Computed values

* (Ag$_{0.6335}$Cu$_{0.3665}$)$_2$ZnSnS$_4$ (I-42m, tetragonal), statistically disordered mixed crystal: HSE06 hybrid DFT computed band gap bowing parameter 0.51 eV
* Bi$_2$Te$_2$Se$_{0.4}$S$_{0.6}$ (R-3m, rhombohedral), statistically disordered mixed crystal: HSE06 hybrid DFT computed band gap bowing parameter 0.08 eV